Calculated properties

r²SCAN run on Bi2Mg4O9 [P-3c1] finished: phonon cut-off frequency ν_max = 653 cm^-1, highest long-wavelength LO phonon frequency ω_LO = 651 cm^-1, centroid of the phonon DOS = 364 cm^-1, Debye temperature Θ_D based on the mean phonon frequency ⟨ω⟩ = 699 K, largest gap in the vibrational density of states (VDOS) = 34 cm^-1, zero-point energy correction = 67.8 meV atom⁻¹